trigonal bismuth aluminum iridium oxide (BiAlIrO6) (P-31c, #163), T/K = 300; r²SCAN; median heat-carrier MFP: 21 nm; median v_g (heat carriers): 2.2 km/s; median τ of heat-carrying phonons: 10 ps
trigonal ordered Hg0.25Zn0.75S0.25Te0.75 (P3m1, #156); GAM; frequency of the lowest Γ-point optical mode (negative values denote imaginary frequencies): 23.86 cm-1
monoclinic yttrium osmium chloride (Y4OsCl4) (C2/c, #15); r²SCAN+rVV10; number of 4d electrons per yttrium atom in filled states: 1.9; occupied Y 4d band centre relative to the VBM: -2.55 eV; number of 5d electrons per osmium atom in filled states: 6.9; occupied Os 5d band centre relative to the VBM: -2.30 eV; number of 3p electrons per chlorine atom in filled states: 5.4; occupied Cl 3p band centre relative to the VBM: -6.38 eV
orthorhombic Zr-Ir-Zn compound Zr3Ir2Zn (Pmma, #51); r²SCAN; CIELAB lightness L*: 80; a*: -1; CIELAB b*: 6; chroma (C*_ab): 6
tetragonal scandium ruthenium rhodium silicide (ScRuRhSi2) (I-4m2, #119); r²SCAN; plasma frequency: 4.99 eV; r.m.s. Fermi speed: 6.72 ×10⁵ m/s; bulk resistivity × electron mean free path: 13.4 ×10⁻¹⁶ Ω m²; ħω_p,min: 4.41 eV; maximum plasma frequency: 5.99 eV; product of resistivity and electron mean free path along the most favourable axis: 9.54 ×10⁻¹⁶ Ω m²
monoclinic C11H14N2O4S (P2_1, #4); r²SCAN+rVV10; energy separation between the two highest valence bands: 0.00 eV
orthorhombic barium zinc germanide (Ba2ZnGe) (Amm2, #38); GGA-PBEsol; ΔH_f: -0.4 eV/atom
hexagonal vanadium gallium carbide (V2GaC) (P6_3/mmc, #194), 1s core orbital of carbon, reference: graphite, in space group 194; r²SCAN; binding energy relative to the Fermi level: 282.55 eV; binding energy shift ΔE_B: -1.85 eV; core-level binding energy shift due to initial-state effects: -0.71 eV; final-state contribution to the CLS: -1.15 eV
orthorhombic Mn-Rh-Cu compound Mn2RhCu (Pmm2, #25); r²SCAN; plasma frequency: 3.31 eV; r.m.s. Fermi speed: 3.80 ×10⁵ m/s; bulk resistivity × electron mean free path: 19.3 ×10⁻¹⁶ Ω m²; ħω_p,min: 2.57 eV; maximum plasma frequency: 3.85 eV; product of resistivity and electron mean free path along the most favourable axis: 15.1 ×10⁻¹⁶ Ω m²
orthorhombic thallium copper titanium telluride (Tl2Cu2TiTe4) (C222, #21); r²SCAN+rVV10; EFG V_zz (Te): 12.9 ×10²¹ V/m²; EFG asymmetry parameter η at the Te site: 0.87
tetragonal Cr-Ni-Ga compound Cr4NiGa3 (P-4m2, #115); r²SCAN; bulk elastic modulus: 105 GPa
monoclinic titanium tin oxide (TiSnO3) (P2_1/m, #11), Sb_Sn, at the defect's most favorable μ limit; r²SCAN+rVV10 with HSE06 band edges (remark: further charges may be stable); defect formation enthalpy with the Fermi energy at midgap: 0.84 eV
TiB2(10-12) covered by Na(110), fit 3; r²SCAN+rVV10; work of separation per unit area: 1.59 J/m²; minimum interfacial distance: 2.53 angstrom; Φ(Na) − Φ(TiB2): -2.19 eV
monoclinic Y3Si3O10F (P2_1/c, #14); r²SCAN; energy separation between the two highest valence bands: 0.00 eV
Sr4Zn (I4/mmm); r²SCAN; average volume per atom: 45 Å^3/atom
rhombohedral AgSn(SO4)2 (R-3, #148); r²SCAN; mean atoms-in-molecules (AIM) charge on Ag: 0.81 e; mean atoms-in-molecules (AIM) charge on Sn: 2.15 e; mean atoms-in-molecules (AIM) charge on S: 4.04 e; mean atoms-in-molecules (AIM) charge on O: -1.38 e
hexagonal titanium tantalum germanide (Ti3Ta2Ge3) (P6_3/mcm, #193); r²SCAN; ΔH_f: -0.6 eV/atom
tetragonal Ca2SnPbAsP (P4mm, #99), ε_biax = +1% in the (001) plane; GGA-PBEsol; density of states N(E) averaged over approximately E_F ± 0.2 eV: 0.236 states/eV per atom; energy relative to the unstrained structure: 1.850 meV per atom; avg. in-plane stress (+ = tension): 1.154 GPa
orthorhombic ordered MgTe0.75S0.25 (Pmm2, #25), T/K = 300; r²SCAN+rVV10; median heat-carrier MFP: 92 nm; median v_g (heat carriers): 2.0 km/s; median τ of heat-carrying phonons: 45 ps
monoclinic PtSbAs (P2_1/c, #14); PET-OMAD-S (machine-learned potential); average volume per atom: 21 Å^3/atom
monoclinic barium tantalum nitride (BaTa2N4) (Cc, #9); r²SCAN shifted to the HSE06 gap; photon energy hν at the 1 per micron onset of direct absorption: 3.80 eV; calculated optical absorption onset relative to E_g: 0.17 eV; photon energy hν at the 10 per micron onset of direct absorption: 4.00 eV; coefficient of direct absorption for 589 nm light: 0.00 per μm; photovoltaic efficiency limit of a 0.5 μm film from direct optical transitions: 0.3 %
orthorhombic strontium niobium tungsten nitride (Sr2NbWN5) (Cmc2_1, #36), T/K = 300; r²SCAN; phonon thermal conductivity in the a direction inside one 100 nm grain: 6.8 W/m-K; single-grain lattice thermal conductivity κ_l (b axis, 100 nm grain): 1.5 W/m-K; c-axis κ_ph within one 100 nm crystallite: 1.8 W/m-K
hexagonal magnesium titanium tin carbide (MgTi4SnC2) (P-6m2, #187); r²SCAN; reflectivity (450 nm): 39 %; reflectivity (550 nm): 46 %; reflectivity (633 nm): 51 %; reflectivity (650 nm): 52 %
rhombohedral barium holmium indium sulfide (Ba3HoInS6) (R-3c, #167); r²SCAN+rVV10 (remark: 4f levels left out); energy above the convex hull: 0.0 meV per atom; mass per unit volume: 5.07 g/cm³